Calculated properties

crystal, symmetry, method, result
As1 Co1 H1 O5 Sr1, P2₁2₁2₁, r²SCAN+U and HSE06, highest longitudinal piezoelectric constant e 0.08 C/m²; effective d_33 along the optimum direction 0.9 pC/N; largest shear piezoelectric strain coefficient 2.5 pC/N; magnitude of the hydrostatic piezoelectric coefficient d_h 0.0 pC/N; largest longitudinal piezoelectric voltage constant 11.7 mV m/N; maximum k_t² 0.1 %
ZnMnS2, P3m1, r²SCAN and HSE06, highest longitudinal piezoelectric constant e 0.19 C/m²; effective d_33 along the optimum direction 3.2 pC/N; largest shear piezoelectric strain coefficient 6.2 pC/N; magnitude of the hydrostatic piezoelectric coefficient d_h 0.6 pC/N; largest longitudinal piezoelectric voltage constant 44.7 mV m/N; maximum k_t² 0.4 %
Ba2Ca2BiSbSe, I4mm, r²SCAN+rVV10 and r²SCAN, highest longitudinal piezoelectric constant e 0.09 C/m²; effective d_33 along the optimum direction 1.3 pC/N; largest shear piezoelectric strain coefficient 2.7 pC/N; magnitude of the hydrostatic piezoelectric coefficient d_h 0.5 pC/N; largest longitudinal piezoelectric voltage constant 7.6 mV m/N; maximum k_t² 0.1 %
ordered Mg₀.₅Hg₀.₅S, Cm, DFT-r2SCAN, highest longitudinal piezoelectric constant e 0.50 C/m²; effective d_33 along the optimum direction 9.5 pC/N; largest shear piezoelectric strain coefficient 17.0 pC/N; magnitude of the hydrostatic piezoelectric coefficient d_h 0.6 pC/N; largest longitudinal piezoelectric voltage constant 92.3 mV m/N; maximum k_t² 2.7 %
Ba1 Br2 F8, I4̄, DFT-r2SCAN, "highest longitudinal piezoelectric constant e 0.30 C/m²; magnitude of the hydrostatic piezoelectric coefficient d_h 0.0 pC/N; highest transverse thin-film piezoelectric coefficient e_31,f 0.43 C/m²; max. energy harvesting FoM 2.9 GPa"
Al1 N1 O1 Zn1, Pmc2₁, DFT-r2SCAN, highest longitudinal piezoelectric constant e 1.43 C/m²; effective d_33 along the optimum direction 6.3 pC/N; largest shear piezoelectric strain coefficient 8.5 pC/N; magnitude of the hydrostatic piezoelectric coefficient d_h 1.6 pC/N; largest longitudinal piezoelectric voltage constant 72.4 mV m/N; maximum k_t² 8.0 %
half-Heusler DyPtSb, -, DFT-r2SCAN, highest longitudinal piezoelectric constant e 0.39 C/m²; effective d_33 along the optimum direction 3.6 pC/N; largest shear piezoelectric strain coefficient 6.2 pC/N; magnitude of the hydrostatic piezoelectric coefficient d_h 0.0 pC/N; largest longitudinal piezoelectric voltage constant 20.5 mV m/N; maximum k_t² 0.5 %
S1 Zn1, P3m1, DFT-r2SCAN, highest longitudinal piezoelectric constant e 0.16 C/m²; effective d_33 along the optimum direction 1.7 pC/N; largest shear piezoelectric strain coefficient 3.0 pC/N; magnitude of the hydrostatic piezoelectric coefficient d_h 0.2 pC/N; largest longitudinal piezoelectric voltage constant 21.8 mV m/N; maximum k_t² 0.2 %
ScGaO3, P63cm, DFT-r2SCAN, highest longitudinal piezoelectric constant e 0.57 C/m²; effective d_33 along the optimum direction 2.5 pC/N; largest shear piezoelectric strain coefficient 2.7 pC/N; magnitude of the hydrostatic piezoelectric coefficient d_h 0.8 pC/N; largest longitudinal piezoelectric voltage constant 18.0 mV m/N; maximum k_t² 0.7 %
K1 O6 S1 V1, P2₁2₁2₁, DFT-r2SCAN, highest longitudinal piezoelectric constant e 0.09 C/m²; effective d_33 along the optimum direction 2.5 pC/N; largest shear piezoelectric strain coefficient 5.0 pC/N; magnitude of the hydrostatic piezoelectric coefficient d_h 0.0 pC/N; largest longitudinal piezoelectric voltage constant 29.2 mV m/N; maximum k_t² 0.2 %
Cr1 Ge1 O6 Sn1, P4₂nm, r²SCAN+U and HSE06, highest longitudinal piezoelectric constant e 1.04 C/m²; effective d_33 along the optimum direction 14.7 pC/N; largest shear piezoelectric strain coefficient 38.3 pC/N; magnitude of the hydrostatic piezoelectric coefficient d_h 0.2 pC/N; largest longitudinal piezoelectric voltage constant 61.0 mV m/N; maximum k_t² 1.7 %
Co1 O6 Rh1 Sr1, P1, r²SCAN+U and HSE06, highest longitudinal piezoelectric constant e 0.21 C/m²; effective d_33 along the optimum direction 2.5 pC/N; largest shear piezoelectric strain coefficient 9.0 pC/N; magnitude of the hydrostatic piezoelectric coefficient d_h 1.4 pC/N; largest longitudinal piezoelectric voltage constant 13.7 mV m/N; maximum k_t² 0.1 %
La5InS8, I-4, DFT-r2SCAN, highest longitudinal piezoelectric constant e 0.72 C/m²; effective d_33 along the optimum direction 14.0 pC/N; largest shear piezoelectric strain coefficient 28.1 pC/N; magnitude of the hydrostatic piezoelectric coefficient d_h 0.0 pC/N; largest longitudinal piezoelectric voltage constant 51.2 mV m/N; maximum k_t² 1.9 %
ordered MoTe₀.₅Se₁.₅, P3m1, r²SCAN+rVV10 and r²SCAN, highest longitudinal piezoelectric constant e 0.16 C/m²; effective d_33 along the optimum direction 3.4 pC/N; largest shear piezoelectric strain coefficient 2.7 pC/N; magnitude of the hydrostatic piezoelectric coefficient d_h 3.2 pC/N; largest longitudinal piezoelectric voltage constant 51.7 mV m/N; maximum k_t² 0.8 %
PbGa2O4, Ama2, DFT-r2SCAN, highest longitudinal piezoelectric constant e 0.41 C/m²; effective d_33 along the optimum direction 6.5 pC/N; largest shear piezoelectric strain coefficient 16.0 pC/N; magnitude of the hydrostatic piezoelectric coefficient d_h 3.3 pC/N; largest longitudinal piezoelectric voltage constant 60.1 mV m/N; maximum k_t² 1.3 %
Ag3 C6 Cd1 N6 Rb1, P312, DFT-r2SCAN, highest longitudinal piezoelectric constant e 0.06 C/m²; magnitude of the hydrostatic piezoelectric coefficient d_h 0.0 pC/N; maximum k_t² 0.4 %
Ge1 O1 S2 Sr1, P2₁2₁2₁, DFT-r2SCAN, highest longitudinal piezoelectric constant e 0.13 C/m²; effective d_33 along the optimum direction 2.8 pC/N; largest shear piezoelectric strain coefficient 7.3 pC/N; magnitude of the hydrostatic piezoelectric coefficient d_h 0.0 pC/N; largest longitudinal piezoelectric voltage constant 33.6 mV m/N; maximum k_t² 0.3 %
Cu1 N2 O6, Pmn2₁, r²SCAN and HSE06, highest longitudinal piezoelectric constant e 0.17 C/m²; effective d_33 along the optimum direction 4.9 pC/N; largest shear piezoelectric strain coefficient 8.4 pC/N; magnitude of the hydrostatic piezoelectric coefficient d_h 5.3 pC/N; largest longitudinal piezoelectric voltage constant 132 mV m/N; maximum k_t² 2.1 %
ordered Mg₀.₂₅Zn₀.₇₅S, I4̄2m, DFT-r2SCAN, highest longitudinal piezoelectric constant e 0.21 C/m²; effective d_33 along the optimum direction 2.5 pC/N; largest shear piezoelectric strain coefficient 4.3 pC/N; magnitude of the hydrostatic piezoelectric coefficient d_h 0.0 pC/N; largest longitudinal piezoelectric voltage constant 34.7 mV m/N; maximum k_t² 0.5 %
CaHAsO₄·2H₂O, Cc, r²SCAN+rVV10 and r²SCAN, highest longitudinal piezoelectric constant e 0.37 C/m²; effective d_33 along the optimum direction 5.7 pC/N; largest shear piezoelectric strain coefficient 8.3 pC/N; magnitude of the hydrostatic piezoelectric coefficient d_h 2.8 pC/N; largest longitudinal piezoelectric voltage constant 98.2 mV m/N; maximum k_t² 3.0 %
Ba3 Mg1 Nb1 O9 Ta1, P3m1, DFT-r2SCAN, highest longitudinal piezoelectric constant e 0.49 C/m²; effective d_33 along the optimum direction 3.0 pC/N; largest shear piezoelectric strain coefficient 5.5 pC/N; magnitude of the hydrostatic piezoelectric coefficient d_h 1.3 pC/N; largest longitudinal piezoelectric voltage constant 10.1 mV m/N; maximum k_t² 0.3 %
Ir2 Nb1 Sb2 Y1, Pmn2₁, DFT-r2SCAN, highest longitudinal piezoelectric constant e 0.32 C/m²; effective d_33 along the optimum direction 1.7 pC/N; largest shear piezoelectric strain coefficient 2.8 pC/N; magnitude of the hydrostatic piezoelectric coefficient d_h 1.3 pC/N; largest longitudinal piezoelectric voltage constant 8.4 mV m/N; maximum k_t² 0.2 %